Simulation summary

r²SCAN predicts that ZrTa5C5 (#12) has a principal EFG component Vzz at the Zr site of 1.75 ×10²¹ V/m², an EFG asymmetry parameter η at the Zr site of 0.13, an abs(CQ) for Zr of 7.43 MHz and a highest Zr NQR frequency of 2.22 MHz. r²SCAN+U+rVV10 predicts that BiFe2I8 (#8) has a magnetization M of 0.0 μB per atom. r²SCAN predicts that Sr2PtScO6 (#12) has an abs(CQ) for Sc of 1.89 MHz and a highest Sc NQR frequency of 0.403 MHz. r²SCAN gives the (20-21) facet of V2RhC (#194) a surface energy σ of 2.5 J m⁻². r²SCAN gives Nd5Cu5O13 (#10) a bulk elastic modulus of 164 GPa. derived from HSE06, and from the study of self-trapping (r²SCAN, with the carrier's self-interaction removed), with any spin-orbit correction predicts that MgZnTi2O6 (#146) has a computed self-trapped electron level above the VBM (any SOC correction included in the gap) of 3.53 eV. r²SCAN with the coupling to phonons predicts that Nb19Ge5 (Pmmm) (spin-orbit: if heavy) has a Sommerfeld coefficient γ (r2SCAN, SOC-corrected where applicable) of 169.13 mJ/(mol K²). HSE06 gives Cr3MnO8 (Cm) a computed electronic band gap of 0.6 eV. r²SCAN+U+rVV10 predicts that Zn2VO(PO4)2 (#108) has a theoretical density of 3.63 g/cc and a signed distance to the hull of all other phases (positive above) of 23 meV/atom. r²SCAN+SOC gives electrons in LaYCu2O2S2 (P4mm) a Seebeck coefficient α for a doping density of 1e+18/cm³ at 600 K of -524 μV/K, a Seebeck coefficient α for a doping density of 1e+19/cm³ at 600 K of -331 μV/K, a Seebeck coefficient α for a doping density of 1e+20/cm³ at 600 K of -176 μV/K and a Seebeck coefficient α for a doping density of 1e+21/cm³ at 600 K of -65 μV/K. r²SCAN predicts that Ca4Ga2Ge5 (#10) has an interband ε2 at 3 eV of 11 and an interband ε2 at 5 eV of 7.3. r²SCAN gives BaCaAu2 (#123) a shear modulus of elasticity of 18.0 GPa, an elastic modulus of 47.6 GPa, a Poisson's ratio of 0.32, a theoretical density of 8.65 g/cc, an incompressibility K of 44.1 GPa and a universal anisotropy index A^U of 0.19. HSE06 predicts that BaYNi2Si2 (#99) (remark: doubtful: it relaxed to a cell whose proportions differ from the given one's by over 8%) has a formation enthalpy of -0.6 eV/atom. r²SCAN gives Co2Ir (Cmcm) an Ir magnetic moment of 0.78 μB. r²SCAN gives Rh3As2 (#115) a ρλ product along the least favorable axis of 16.3 ×10⁻¹⁶ Ω m². PBEsol predicts that the (11-20) facet of LaSc2NO2 (#164) (thickness t = 8.0 Å) has a computed electronic band gap of 0.0 eV.